Formula & Space group & Functional & Remark & Result \\
\hline
Ba$_3$Sc$_2$MoO$_9$ & P$\bar{3}$m1, no. 164 & r2SCAN & - & volume of the unit cell 209.4 Å³; number of atoms in the cell 15 \\
Li$_4$Mn$_9$Fe$_2$GeO$_{16}$ & P$\bar{4}$m2, no. 115 & r²SCAN+U & - & volume of the unit cell 394.2 Å³; number of formula units Z 1 \\
AgCuHgSiTe4 & I-4 & HSE06 & - & conventional cell volume 477.6 Å³; number of atoms in the cell 16 \\
Ga$_2$SiO$_5$ & P6$_3$/mmc, no. 194 & r2SCAN & - & conventional cell volume (16 atoms) 164.8 Å³; volume per atom 10.30 Å³ \\
SrPtP2 & P2/m & r2SCAN & - & volume of the unit cell 86.86 Å³; number of formula units Z 1; volume per atom 21.72 Å³ \\
MgSnN$_2$O$_8$ & C2/m, no. 12 & HSE06 & - & unit cell volume 242.5 Å³; number of atoms in the cell 24 \\
Ba$_3$SrSb$_4$O$_{14}$ & Amm2, no. 38 & MACE-MPA-0 (machine-learned potential) & - & cell volume V (44 atoms) 685.0 Å³ \\
CoNi$_2$Cd$_3$ & P4/mmm, no. 123 & HSE06 & - & unit cell volume (Z = 1) 88.25 Å³ \\
CdZnTe$_2$ & P$\bar{4}$m2, no. 115 & bond-order (force field) & - & cell volume V 122.4 Å³; number of atoms in the cell 4 \\
Sc$_2$InSe$_4$ & C2/m, no. 12 & r²SCAN+rVV10 & - & cell volume V 704.5 Å³; number of formula units Z 4 \\
Se & C2221 & HSE06+D3 & - & cell volume 251.8 Å³; number of atoms in the cell 8 \\
Cu$_2$ZnSiSSe$_3$ & P1, no. 1 & HSE06 & - & unit cell volume 165.4 Å³; number of formula units Z 1 \\
Zr$_4$MoC$_5$ & R$\bar{3}$m, no. 166 & PBEsol & - & cell volume (hexagonal axes, Z = 3) 363.6 Å³ \\
La$_5$Si$_3$O$_{13}$ & P6$_3$/m, no. 176 & r2SCAN & - & cell volume V 598.5 Å³; number of atoms in the cell 42 \\
Hf$_3$SiO$_8$ & P2/m, no. 10 & PBEsol & doubtful & conventional cell volume (Z = 1) 134.6 Å³ \\
CrPb$_2$ & P6$_2$22, no. 180 & SevenNet-l3i5 (machine-learned potential) & not the ground state & cell volume V (Z = 3) 233.6 Å³ \\
Na$_5$Cr$_2$Ni$_4$O$_{12}$ & P$\bar{1}$, no. 2 & PBE+U & - & volume of the conventional unit cell 249.5 Å³; number of atoms in the cell 23 \\
TiWAl & P6$_3$/mmc, no. 194 & PET-MAD-S 1.6 (machine-learned potential) & - & unit-cell volume 93.35 Å³; number of formula units Z 2; volume per atom 15.56 Å³ \\
TiSi$_2$O$_6$ & C2, no. 5 & MACE-MPA-0 (machine-learned potential) & - & unit cell volume (18 atoms) 274.1 Å³ \\
Na$_2$ZnGeO$_4$ & C222$_1$, no. 20 & PBEsol & - & unit cell volume (32 atoms) 432.3 Å³ \\
hcp K & P63/mmc & PET-MAD-S 1.6 (machine-learned potential) & - & volume of the conventional unit cell (2 atoms) 153.3 Å³ \\
Cu$_2$MgSiSe$_3$S & Cm, no. 8 & r²SCAN+rVV10 & - & unit cell volume 332.2 Å³; number of atoms in the cell 16; volume per atom 20.76 Å³ \\
Cs$_3$Ca$_2$PaO$_6$ & C2/m, no. 12 & r2SCAN & - & volume of the unit cell (Z = 2) 455.8 Å³ \\
MgSnO3 & Pm-3m & PET-OMAD-S (machine-learned potential) & - & volume of the unit cell (Z = 1) 63.28 Å³ \\
galena (PbS) & Fm-3m & PBEsol & - & unit cell volume 205.7 Å³; number of atoms in the cell 8 \\
RuCuNb$_2$ & P4/mmm, no. 123 & MACE-MPA-0 (machine-learned potential) & - & unit cell volume (Z = 1) 62.98 Å³; volume per atom 15.74 Å³ \\
TlPS$_3$ & Immm, no. 71 & PET-OMat-S (machine-learned potential) & - & unit cell volume 556.2 Å³; number of atoms in the cell 20 \\
LuPt & Pm$\bar{3}$m, no. 221 & r2SCAN & - & unit-cell volume 39.46 Å³; number of atoms in the cell 2 \\
Ir2CoAl2 & I4/mmm & PET-OMat-S (machine-learned potential) & - & unit-cell volume 138.6 Å³; number of formula units Z 2 \\
AgSnBi & I4mm, no. 107 & PBEsol & - & unit cell volume 146.1 Å³; number of atoms in the cell 6; volume per atom 24.35 Å³ \\
Cs$_2$CrO$_4$ & C2/m, no. 12 & r²SCAN+U & - & unit cell volume 604.2 Å³; number of atoms in the cell 28 \\
RbTcN$_2$ & Cmce, no. 64 & r2SCAN & - & volume of the conventional unit cell 621.8 Å³; number of atoms in the cell 32; volume per atom 19.43 Å³ \\